Calculated properties

CGaTi2 MAX phase by DFT (PBEsol) -> density 5.522 g/cm^3, average nearest-neighbor distance 2.271 Å, unit-cell edge length a 3.044 Å, length of lattice vector c 13.30 Å, average nearest-neighbor distance at the 12-coordinate Ga site 2.926 Å; vs measured: a = 3.07, c = 13.52 Å (MAX phase)
AlB2P2Sb (#156) by DFT (PBEsol) -> density 3.864 g/cm^3, average nearest-neighbor distance 2.120 Å, unit-cell edge length a 3.587 Å, length of lattice vector c 8.959 Å, average nearest-neighbor distance at the 4-coordinate B site 2.170 Å
F4KV (#62) by r²SCAN+U -> density 3.06 g/cm^3, formation energy ΔE_cp relative to the most competing phases -16 meV/atom
rubidium tetrafluoroaurate (RbAuF4) (#12) by DFT (r2SCAN) -> density 4.99 g/cm^3, formation energy ΔE_cp relative to the most competing phases 14 meV/atom, cohesive energy E_c 3.22 eV atom⁻¹; vs measured: RbAuF4 (KBrF4 type, I4/mcm): density 5.25 g/cm³ (powder, X-ray density)
GaMnSc (#189) by DFT (r2SCAN) -> density 5.26 g/cm^3, formation energy ΔE_cp relative to the most competing phases -39 meV/atom, cohesive energy E_c 3.86 eV atom⁻¹, electronic DOS g(E_F) 0.52 per eV per atom
SbTeTh (#129) by r²SCAN+D4 -> density 8.91 g/cm^3, formation energy ΔE_cp relative to the most competing phases -49 meV/atom, electronic DOS g(E_F) 0.41 per eV per atom
TiVB (P-62m) by DFT (r2SCAN) -> density 5.23 g/cm^3, formation energy ΔE_cp relative to the most competing phases 104 meV/atom, cohesive energy E_c 5.72 eV atom⁻¹, electronic DOS g(E_F) 0.51 per eV per atom
delafossite copper gallium oxide (#166) by r²SCAN+rVV10 -> density 6.36 g/cm^3, formation energy ΔE_cp relative to the most competing phases -12 meV/atom, cohesive energy E_c 4.77 eV atom⁻¹; vs measured: density 6.034 g/cm³ (X-ray)
Li9Sm2Tl5 (#5) by DFT (r2SCAN) -> density 6.99 g/cm^3, formation energy ΔE_cp relative to the most competing phases 35 meV/atom, electronic DOS g(E_F) 0.36 per eV per atom
BaO4Ru (#121) by DFT (r2SCAN) -> density 4.53 g/cm^3, cohesive energy E_c 5.05 eV atom⁻¹
FeRbSe2 (#119) by r²SCAN+rVV10 -> density 4.65 g/cm^3, formation energy ΔE_cp relative to the most competing phases 86 meV/atom, cohesive energy E_c 3.64 eV atom⁻¹
AlRhU (#189) by DFT (r2SCAN) -> density 10.77 g/cm^3, formation energy ΔE_cp relative to the most competing phases 85 meV/atom, cohesive energy E_c 5.53 eV atom⁻¹, electronic DOS g(E_F) 0.77 per eV per atom
LiMgPtSn (#216) by DFT (r2SCAN) -> density 8.59 g/cm^3, cohesive energy E_c 3.77 eV atom⁻¹, electronic DOS g(E_F) 0.26 per eV per atom
AgHgI4Li (#82) by r²SCAN+rVV10 -> density 5.44 g/cm^3, formation energy ΔE_cp relative to the most competing phases 9 meV/atom, cohesive energy E_c 2.22 eV atom⁻¹
ThNiCH (Pmmm) by DFT (PBEsol) -> density 10.13 g/cm^3, electronic DOS g(E_F) 0.47 per eV per atom
PbGeS3 (P21) by r²SCAN+rVV10 -> density 5.01 g/cm^3, cohesive energy E_c 3.77 eV atom⁻¹; vs measured: PbGeS3 (monoclinic, P21/c): density 5.05 g/cm³
Rb11Ni4Te3O19 (P1) by r²SCAN+U -> density 5.06 g/cm^3, formation energy ΔE_cp relative to the most competing phases 86 meV/atom, electronic DOS g(E_F) 0.29 per eV per atom
ILaN (#12) by DFT (r2SCAN) -> density 5.61 g/cm^3, formation energy ΔE_cp relative to the most competing phases 56 meV/atom, cohesive energy E_c 4.87 eV atom⁻¹
Li2S4SiTl2 (#21) by DFT (r2SCAN) -> density 4.76 g/cm^3, formation energy ΔE_cp relative to the most competing phases 44 meV/atom, cohesive energy E_c 3.59 eV atom⁻¹
AlPdZr (#190) by DFT (r2SCAN) -> density 7.03 g/cm^3, formation energy ΔE_cp relative to the most competing phases -27 meV/atom, cohesive energy E_c 5.26 eV atom⁻¹, electronic DOS g(E_F) 0.49 per eV per atom
Cs4CaSb2 (R-3m) by DFT (PBE) -> density 3.06 g/cm^3, formation energy ΔE_cp relative to the most competing phases 168 meV/atom, cohesive energy E_c 1.86 eV atom⁻¹
BaS4Y2 (#63) by r²SCAN+rVV10 -> density 4.10 g/cm^3, formation energy ΔE_cp relative to the most competing phases 29 meV/atom, cohesive energy E_c 5.80 eV atom⁻¹; vs measured: BaS4Y2 (CaFe2O4 type, Pnma): density 4.03 g/cm³ (X-ray density)
lutetium oxybromide (LuOBr) (#59) by r²SCAN+rVV10 -> density 6.62 g/cm^3, formation energy ΔE_cp relative to the most competing phases 53 meV/atom, cohesive energy E_c 6.07 eV atom⁻¹
Ba3CoFeO7 (#1) by DFT (r2SCAN) -> density 5.21 g/cm^3, formation energy ΔE_cp relative to the most competing phases 67 meV/atom, cohesive energy E_c 5.16 eV atom⁻¹